Simulation summary

K3AcPu2Te6 in C2/m; r²SCAN+rVV10; conventional cell volume 912.2 Å³; number of formula units Z 2